With DFT (r2SCAN), we obtain for BaMg3Zn2 [C2/m] a DOS(E<sub>F</sub>) of 0.61 per eV per atom.
With r²SCAN+rVV10 with HSE06 band edges, we obtain for the point defect Co<sub>Sn</sub> in Cd<sub>2</sub>SnSiAs<sub>4</sub> [I-4] (in the growth regime where the defect forms most readily) a defect formation energy at the valence band maximum (q = +2) of 2.41 eV, a defect formation energy at the valence band maximum (q = +1) of 1.99 eV, a defect formation energy at the valence band maximum (q = 0) of 2.08 eV, a defect formation energy at the valence band maximum (q = -1) of 2.43 eV, a defect formation energy at the valence band maximum (q = -2) of 3.11 eV and a defect formation energy at the valence band maximum (q = -3) of 4.96 eV.
Calculations on the ZrBe<sub>5</sub> (10-11) surface [P6/mmm] (terminated by half a layer of Be over Be and ZrBe<sub>2</sub>) with DFT (r2SCAN) yield an electron work function of 4.6 eV.
Calculations on Sr<sub>8</sub>As<sub>5</sub>P [I-4] with r²SCAN+rVV10 yield a ρλ figure of merit along the worst transport axis of 35.8 ×10⁻¹⁶ Ω m².